compound, symmetry, case, method, Sb isomer shift relative to InSb [mm/s], Sb Mössbauer quadrupole coupling constant e²qQ [mm/s], principal component of the electric field gradient at the antimony site [×10²¹ V/m²], EFG asymmetry (Sb)
calcium platinum antimonide (Ca6PtSb2), P-62m, 121Sb Mössbauer resonance, r²SCAN+rVV10, 1.47, 0.26, -0.59, 0.00
Sb2Se3, Fdd2, 121Sb Mössbauer resonance, r²SCAN+rVV10, -6.15, 4.52, -10.3, 0.11
NiPtSbO6, P4_2nm, 121Sb Mössbauer resonance, r2SCAN, 7.17, -2.45, 5.59, 0.39
InHfSbO6, P-31c, 121Sb Mössbauer resonance, r2SCAN, 8.25, -1.52, 3.46, 0.00
SbF3, P4/nmm, 121Sb Mössbauer resonance, r²SCAN+rVV10, -7.46, 17.25, -39.4, 0.00
Sb(SeH)Se, Pnma, 121Sb Mössbauer resonance, r²SCAN+rVV10, -6.06, 9.16, -20.9, 0.05
Sn3SbTe2, Immm, 121Sb Mössbauer resonance, r²SCAN+rVV10, -0.72, -3.42, 7.80, 0.09
AcSnSbO6, P-31c, 121Sb Mössbauer resonance, r2SCAN, 8.05, -1.09, 2.49, 0.00
palladium aluminum antimonide (Pd8AlSb2), Immm, 121Sb Mössbauer resonance, r2SCAN, 1.78, 1.55, -3.54, 0.40